{"compound": "BeCu/AlN(000-1) metal-semiconductor junction", "method": "r2SCAN with HSE06 band edges", "remark": "this method failed its lab check", "ΦBn [eV]": 2.63, "ΦBp [eV]": 2.98}
{"compound": "Pm-3n Nb3Ge(100) on P43212 ZnP2(001)", "method": "r2SCAN+rVV10 with HSE06 band edges", "remark": "this method failed a lab check: a barrier's change between two metals on one substrate", "ΦBn [eV]": 0.51, "ΦBp [eV]": 1.62}
{"compound": "Mg-terminated KMgF3(001) covered by Ag(001)", "method": "r2SCAN+rVV10 with HSE06 band edges", "ΦBn [eV]": 4.18}
{"compound": "Sm/InP(001) metal-semiconductor junction", "method": "r2SCAN with HSE06 band edges", "remark": "this method failed a lab check: a barrier's change between two contacts on one III–V crystal; this method failed a lab check: a barrier's change between two nitrides or other such compounds on Si or Ge; 4f levels left out", "ΦBn [eV]": -0.24, "ΦBp [eV]": 1.58}
{"compound": "VRh3(110) on top of Sb2S3(101), coincidence cell 2", "method": "r2SCAN+rVV10 with HSE06 band edges", "remark": "this method failed a lab check: a barrier's change between two metals on one substrate", "ΦBn [eV]": 0.970, "ΦBp [eV]": 0.815}
{"compound": "HfN(100) on top of AlNbO4(110)", "method": "r2SCAN+rVV10 with HSE06 band edges", "remark": "this method failed a lab check: a barrier's change between two metals on one substrate", "ΦBn [eV]": 0.382, "ΦBp [eV]": 4.73}
{"compound": "ReSi/Si(111) metal-semiconductor junction, with La segregated at the interface", "method": "r2SCAN with HSE06 band edges", "remark": "this method failed its lab check", "ΦBn [eV]": 0.35, "ΦBp [eV]": 0.77}
{"compound": "P63/mmc Ti(0001) on R-3m Ba3V2O8(0001)", "method": "r2SCAN+rVV10 with HSE06 band edges", "remark": "this method failed a lab check: a barrier's change between two metals on one substrate", "ΦBn [eV]": 0.496, "ΦBp [eV]": 4.85}
{"compound": "CaGe/Si(110) metal-semiconductor junction", "method": "r2SCAN with HSE06 band edges", "ΦBn [eV]": 0.74, "ΦBp [eV]": 0.38}
{"compound": "cubic TaN(100) on top of CaO2(001)", "method": "r2SCAN+rVV10 with HSE06 band edges", "remark": "this method failed a lab check: a barrier's change between two metals on one substrate", "ΦBn [eV]": 3.82, "ΦBp [eV]": 1.29}
{"compound": "ScPt3(110) on top of GeSe(001)", "method": "r2SCAN+rVV10 with HSE06 band edges", "remark": "this method failed a lab check: a barrier's change between two metals on one substrate", "ΦBn [eV]": 0.673, "ΦBp [eV]": 0.659}
{"compound": "ZrSi2/InGaAs2(001) metal-semiconductor junction", "method": "r2SCAN with HSE06 band edges", "remark": "this method failed a lab check: a barrier's change between two contacts on one III–V crystal; this method failed a lab check: a barrier's change between two nitrides or other such compounds on Si or Ge", "ΦBn [eV]": 0.15, "ΦBp [eV]": 0.37}
{"compound": "CuZn(110) on LaAlO3(10−14) (rhombohedral perovskite structure)", "method": "r2SCAN+rVV10 with HSE06 band edges", "ΦBn [eV]": 1.62}
{"compound": "Zr2Ni/SiGe(001) metal-semiconductor junction", "method": "r2SCAN with HSE06 band edges", "remark": "this method failed its lab check", "ΦBn [eV]": 0.46, "ΦBp [eV]": 0.57}
{"compound": "MoB(001) on top of Sr3GeO(010)", "method": "r2SCAN+rVV10 with HSE06 band edges", "remark": "this method failed a lab check: a barrier's change between two metals on one substrate", "ΦBn [eV]": 1.01, "ΦBp [eV]": -0.353}
{"compound": "monolayer InSe on Pt(110)", "method": "r2SCAN+rVV10 with HSE06 band edges", "remark": "this method failed a lab check: a barrier's change between two contacts, against spectra", "ΦBn [eV]": 0.605, "ΦBp [eV]": 1.807}